r2SCAN gives tetragonal YSc₅Ni₄ (space group P4/mmm, No. 123) a resistivity times mean free path along worst axis of 11.4 ×10⁻¹⁶ Ω m².
PET-MAD-S 1.6 (machine-learned potential) predicts that Si7C (space group Pmm2) (-0.8% uniaxial strain along [100]) has a volume of 17.1 Å³ per atom.
r2SCAN predicts that Pd3S8 (space group R-3) has a width of hyperbolic range of 0.00 eV and a mean interband ε2 from 800 to 2500 nm of 27.
rev-vdW-DF2 gives monoclinic ZrMo₂S₈ (space group C2/m, No. 12) a density of states within about 0.4 eV of the Fermi level of 0.308 states/eV per atom.
r2SCAN gives rhombohedral Fe₆CoRu (space group R-3m, No. 166) a plasma frequency of 3.32 eV, a rms Fermi velocity of 3.27 ×10⁵ m/s, a resistivity times mean free path of 17.1 ×10⁻¹⁶ Ω m², a lowest plasma frequency of 3.06 eV, a highest plasma frequency of 3.44 eV and a resistivity times mean free path along best axis of 16.3 ×10⁻¹⁶ Ω m².
r2SCAN with HSE06 band edges gives Zr-site P (P_Zr) in monoclinic ZrO₂ a transition level above valence band (+1/-1) of 3.21 eV and a transition level below conduction band (+1/-1) of 1.99 eV.
r2SCAN+U predicts that monoclinic BiMgFeO₅ (space group P2₁/c, No. 14) has a nearest neighbours (Fe–O) of 1.90 Å, a nearest neighbours (Mg–O) of 1.98 Å and a nearest neighbours (Bi–O) of 2.05 Å.
PBEsol gives tetragonal NiNbGe₂ (space group P4/nmm, No. 129) (spins alternating (100) planes) a density of 8.466 g/cm³ and a mean distance to the nearest neighbour of 2.507 Å.
r2SCAN+rVV10 gives tetragonal La₇Bi₂SbN₂ (space group I4/mmm, No. 139) a field gradient Vzz (Bi) of -11.3 ×10²¹ V/m², a field gradient's asymmetry (Bi) of 0.00, a quadrupole coupling size (Bi) of 116 MHz, a highest NQR line (Bi) of 19.3 MHz, a field gradient Vzz (Sb) of -0.97 ×10²¹ V/m² and a field gradient's asymmetry (Sb) of 0.00.
r2SCAN gives rhombohedral Ag₃Mn₃VS₈ (space group R-3m, No. 166) a mean Bader charge (Ag) of 0.55 e, a mean Bader charge (Mn) of 1.33 e, a mean Bader charge (V) of 1.59 e and a mean Bader charge (S) of -0.90 e.
r2SCAN gives rhombohedral Sr₆BiAl(BO₃)₆ (space group R-3, No. 148) a field gradient Vzz (Sr) of -6.75 ×10²¹ V/m², a field gradient's asymmetry (Sr) of 0.57, a quadrupole coupling size (Sr) of 49.7 MHz, a highest NQR line (Sr) of 8.07 MHz, a field gradient Vzz (Bi) of -7.69 ×10²¹ V/m² and a field gradient's asymmetry (Bi) of 0.00.
Boltzmann equation in r2SCAN, with N's mass set to 3.5 predicts that ZnGeN2 (space group I-42d) (temperature: 300, mass of: N, mass: 3.5) has a mean lattice thermal conductivity at 300 K by the Boltzmann equation in r2SCAN, with one element's mass changed of 79.65 W/(m K), a lattice thermal conductivity in its best direction at 300 K by the Boltzmann equation in r2SCAN, with one element's mass changed of 88.09 W/(m K), a lattice thermal conductivity in its worst direction at 300 K by the Boltzmann equation in r2SCAN, with one element's mass changed of 75.42 W/(m K), a ratio of the best direction's lattice thermal conductivity to the worst's at 300 K by the Boltzmann equation in r2SCAN, with one element's mass changed of 1.17, a mean lattice thermal conductivity with one isotope of each element at 300 K by the Boltzmann equation in r2SCAN, with one element's mass changed of 95.96 W/(m K) and a mean width of the phonons, as a share of their frequency, at 300 K by the Boltzmann equation in r2SCAN, with one element's mass changed of 0.35 %.
PBEsol predicts that Yb-site Lu (Lu_Yb) in tetragonal YbCr₂Si₂ (space group I4/mmm, No. 139) (1 in 5) has a lattice constant c of 10.78 Å.
PBEsol+DMFT at 600 K predicts that Cu6FeO8 (space group Fm-3m) (double counting: following, kelvin: 600) has a magnetic ions' share of the states at the poorer edge of the gap by DMFT, taken as 0 if there is no gap or a wide band sets it of 0.00 %.
r2SCAN predicts that trigonal Sr₃Ga₂TaO₉ (space group P-3m1, No. 164) has a mean Bader charge (Sr) of 1.64 e, a mean Bader charge (Ga) of 2.03 e, a mean Bader charge (Ta) of 2.98 e and a mean Bader charge (O) of -1.33 e.
r2SCAN+rVV10 predicts that tetragonal AlGaAs₂(001) [zincblende (100)]/orthorhombic strontium bismuth tantalate (100) has a shortest distance across of 1.88 Å.